Simulation summary

[Boltzmann equation in r²SCAN+rVV10] SrSe3 (space group Pca2_1): relative coherence contribution to the lattice thermal conductivity at 300 K (dispersion-corrected r2SCAN) = 38 %, r2SCAN Boltzmann-transport lattice thermal conductivity anisotropy (highest/lowest direction) at 300 K = 1.09, 300 K lattice thermal conductivity (LTC) in the lowest-κ direction from r2SCAN Boltzmann transport calculations = 0.57 W m-1 K-1, mean phonon Γ/ω (r2SCAN+vdW, 300 K) = 4.4 %, lattice thermal conductivity (κxx + κyy + κzz)/3 at 300 K (r2SCAN, BTE) = 0.59 W m-1 K-1
[Boltzmann equation in r²SCAN+rVV10] ordered ZnSe0.75S0.25 (space group R3m): relative coherence contribution to the lattice thermal conductivity at 300 K (dispersion-corrected r2SCAN) = 1.63 %, r2SCAN Boltzmann-transport lattice thermal conductivity anisotropy (highest/lowest direction) at 300 K = 1.12, 300 K lattice thermal conductivity (LTC) in the lowest-κ direction from r2SCAN Boltzmann transport calculations = 14.90 W m-1 K-1, mean phonon Γ/ω (r2SCAN+vdW, 300 K) = 1.4 %, lattice thermal conductivity (κxx + κyy + κzz)/3 at 300 K (r2SCAN, BTE) = 16.08 W m-1 K-1
[Boltzmann equation in r²SCAN+rVV10] CaSr2P2 (space group Cmc2_1): relative coherence contribution to the lattice thermal conductivity at 300 K (dispersion-corrected r2SCAN) = 8.00 %, r2SCAN Boltzmann-transport lattice thermal conductivity anisotropy (highest/lowest direction) at 300 K = 1.34, 300 K lattice thermal conductivity (LTC) in the lowest-κ direction from r2SCAN Boltzmann transport calculations = 1.76 W m-1 K-1, mean phonon Γ/ω (r2SCAN+vdW, 300 K) = 2.3 %, lattice thermal conductivity (κxx + κyy + κzz)/3 at 300 K (r2SCAN, BTE) = 1.97 W m-1 K-1